Calculated properties

compound, space group, theory, result
Al4AsPS3, P-6m2, GGA-PBE, unit cell volume 177.3 Å³; number of formula units Z 1
Ca6AgAuSn4, I4/mmm, HSEsol, unit cell volume (24 atoms) 625.7 Å³